We ran r2SCAN meta-GGA on rhombohedral Li2 Mg1 O8 Pd3 [R-3m, rhombohedral] and found that its energy above the convex hull is 0.0 meV per atom, its atomization energy per atom is 4.15 eV/atom and its theoretical density is 5.29 g/cm³.